Simulation summary

Task: estimate the r²SCAN with HSE06 band edges result for La on Ca's site in Ca3Cu2Zn2As4 (P-3m1) (site 1a at 0 0 0).
Answer: unpaired-electron count n<sub>unp</sub> at a net charge of +1 0.00 and unpaired-electron count n<sub>unp</sub> at a net charge of 0 1

Task: estimate the r2SCAN result for MgRuGa2 (Cmcm).
Answer: energy width ΔE of the hyperbolic window 0.00 eV and mean interband ε″ (800–2500 nm) 35